First-principles data

Task: estimate the r2SCAN shifted to the HSE06 gap result for half-Heusler CoVGe.
Answer: direct absorption at 589 nm 0.00 per μm and efficiency of an ideal solar cell 0.5 μm thick by direct absorption 14.1 %

Task: estimate the r2SCAN+SOC result for electrons in Ga2Te2S in Imm2, orthorhombic.
Answer: Seebeck coefficient at 300 K (doping 1e+18 per cm³) -441 μV/K, Seebeck coefficient at 300 K (doping 1e+19 per cm³) -249 μV/K, Seebeck coefficient at 300 K (doping 1e+20 per cm³) -102 μV/K and Seebeck coefficient at 300 K (doping 1e+21 per cm³) -54 μV/K

Task: estimate the PBEsol+SOC result for Ta4Nb4Ru in I4/mmm.
Answer: phonon energy below which half of the resistivity at 77 K lies 16 meV

Q: What does r2SCAN meta-GGA give for CoNbSi in R-3m, rhombohedral?
A: The elastic constant C33 is 301.5 GPa, the elastic constant C44 is 87.31 GPa, the Poisson's ratio (Hill average) is 0.298, the longitudinal speed of sound in a polycrystal is 6.757 km/s, the transverse speed of sound in a polycrystal is 3.624 km/s and the elastic Debye temperature is 487.4 K.

Q: What does r2SCAN meta-GGA give for Mn2ScSiC in Cmcm, orthorhombic?
A: The permittivity at 633 nm (ε1) is 5.2 and the permittivity at 633 nm (ε2) is 20.

Q: What does r2SCAN meta-GGA give for LiHgNpO5 in C2/c?
A: The energy above hull is 34 meV/atom, the cohesive energy is 4.61 eV/atom, the density is 7.34 g/cm³ and the formation energy with spin-orbit coupling is -2.074 eV/atom.

Task: estimate the r2SCAN+U result for Ba2CrO4 in P21/c.
Answer: hole mass (along a) 4.1 m_e, hole mass (along b) 6.6 m_e and hole mass (normal to the ab plane) 10 m_e

Task: estimate the r2SCAN+rVV10 result for InZnTlSe3 in P2_1/m, monoclinic.
Answer: mean Bader basin volume (Tl) 30.2 Å³, mean Bader basin volume (Zn) 13.3 Å³, mean Bader basin volume (In) 17.1 Å³ and mean Bader basin volume (Se) 31.8 Å³

Task: estimate the Boltzmann equation in PET-MAD, on a structure that the potential relaxed and DFT didn't result for Mg10Lu3Li3S16 in Pm-3n, cubic (temperature: 300).
Answer: share of the heat-carrying phonons' scattering that is by four-phonon collisions at 300 K by the Boltzmann equation in a learned potential 4.0 %, free path beyond which half of the heat is carried at 300 K by the Boltzmann equation in a learned potential 205.2 nm, lattice thermal conductivity along a at 300 K by the Boltzmann equation in a learned potential 4.16 W/(m K), lattice thermal conductivity along b at 300 K by the Boltzmann equation in a learned potential 4.16 W/(m K) and lattice thermal conductivity along c at 300 K by the Boltzmann equation in a learned potential 4.16 W/(m K)

Task: estimate the r2SCAN meta-GGA result for Au2Pt2Mg7 in Imm2, orthorhombic.
Answer: magnetic moment 0.00 μB per atom

Q: What does r2SCAN meta-GGA give for AlNi4Ge in Pmc2_1, orthorhombic?
A: The shear modulus is 73.5 GPa, the Young's modulus is 196 GPa, the Poisson ratio is 0.33, the density is 8.17 g/cm³, the hydrostatic bulk modulus is 192 GPa and the universal anisotropy index is 0.67.

Task: estimate the HSE06 hybrid DFT result for ordered ZnS0.5Se0.5 in P-4m2, tetragonal (at 3 GPa).
Answer: volume 20.7 Å³ per atom

Task: estimate the r2SCAN meta-GGA result for Ta2Zn3O8 in C2/c, monoclinic.
Answer: static dielectric constant 13.9

Q: What does r2SCAN+rVV10 give for SrGe2Br3Cl3 in Cm, monoclinic?
A: The mean distance from Br to its 3 nearest neighbours is 2.931 Å and the mean distance from Cl to its 3 nearest neighbours is 2.749 Å.

Task: estimate the r2SCAN+rVV10 result for BeO (0001)A covered by Rh (111) (remark: this method failed a lab check: work of separation).
Answer: work of separation 1.39 J/m²

Q: What does r2SCAN+SOC give for V2NbS6 in C2/m, monoclinic?
A: The orbital moments (spins along [0.19 0 1], Nb) is -0.004 μB, the orbital moments (spins along [0.19 0 1], V) is -0.021 μB, the orbital moments (spins along b, Nb) is -0.004 μB and the orbital moments (spins along b, V) is -0.018 μB.

Q: What does r2SCAN+rVV10 give for Ru (0001) covered by Ag (111), coincidence cell 4?
A: The work of separation is 3.05 J/m², the shortest distance across is 2.67 Å and the contact potential is -0.535 eV.

Q: What does r2SCAN meta-GGA give for τ-Al3Co20B6?
A: The formation energy is -0.20 eV per atom.

Task: estimate the r2SCAN+rVV10 with HSE06 band edges result for hexagonal C (0001)/Zr3N4 (100) (remark: this method failed a lab check: a barrier's change between two metals on one substrate).
Answer: electron barrier 1.35 eV and hole barrier 0.601 eV

Q: What does DD-RSH-CAM give for a N vacancy in Ag3NSeO3 in R3c, rhombohedral?
A: The transition level above valence band (+1/0) is 1.69 eV, the transition level below conduction band (+1/0) is 0.89 eV, the transition level above valence band (0/-1) is 1.96 eV and the transition level below conduction band (0/-1) is 0.62 eV.

Task: estimate the r2SCAN meta-GGA result for HfY2CaSe6 in R3, rhombohedral.
Answer: magnetic moment 0.00 μB per atom

Task: estimate the AMSET without the carriers' screening of phonons (r2SCAN's bands fitted to HSE06's, with spin-orbit coupling) result for KNa3InGa3BiSb15 in Pm (temperature: 600, bands: hse06, carriers: electrons, doping: 19).
Answer: share of polar phonons in the pure crystal's scattering of electrons at 600 K 78 %, conductivity with 10¹⁹ electrons per cm³ at 600 K by AMSET 89 S/cm and Seebeck coefficient with 10¹⁹ electrons per cm³ at 600 K by AMSET -382 μV/K

Task: estimate the r2SCAN with HSE06 band edges result for a Ba vacancy in Ruddlesden–Popper Sn2Ba3O7 (site 4e at 0 0 0.19) (remark: further charges may be stable).
Answer: unpaired electrons (charge +2) 0.00, unpaired electrons (charge -1) 1 and unpaired electrons (charge -2) 0.00

Task: estimate the HSE06+SOC result for electrons in Ag2ZnO4 in I41/a.
Answer: Seebeck coefficient at 900 K (doping 1e+18 per cm³) -830 μV/K, Seebeck coefficient at 900 K (doping 1e+19 per cm³) -631 μV/K, Seebeck coefficient at 900 K (doping 1e+20 per cm³) -433 μV/K and Seebeck coefficient at 900 K (doping 1e+21 per cm³) -230 μV/K